First-principles data

[r²SCAN] ordered Ge0.25Si0.75 [P2_1/m, No. 11]: cell volume V = 165.9 Å³, number of atoms in the cell = 8